{"formula": "Ir1 Ni1 Sc1 Zn1", "sg": "Pmmm", "xc": "r2SCAN", "volume of the unit cell (4 atoms) [Å³]": 56.60}
{"formula": "Mg4Cd12Te15Se", "sg": "R3m", "xc": "HSEsol", "volume of the unit cell (hexagonal axes, 96 atoms) [Å³]": 3209}
{"formula": "CeGaO3", "sg": "R-3c", "xc": "r2SCAN", "volume of the unit cell (hexagonal axes, Z = 6) [Å³]": 349.7}
{"formula": "Al2 As1 In4 P3 Sb2", "sg": "R3", "xc": "PET-OMat-S+D3(BJ) (machine-learned potential)", "volume of the unit cell (hexagonal axes, 36 atoms) [Å³]": 965.3, "volume per atom [Å³]": 26.81}